PET-OMat-S (machine-learned potential) run on Co2NiCuAl4 (P4mm), Pd substituting for Ni, 1 in 4 finished: substitution energy E_sub = -0.20 eV
DFT (r2SCAN) run on rhombohedral ordered ScTe0.5Se0.5 (#160), substitutional P on the Te site, 1 in 7 finished: substitution energy E_sub = -0.23 eV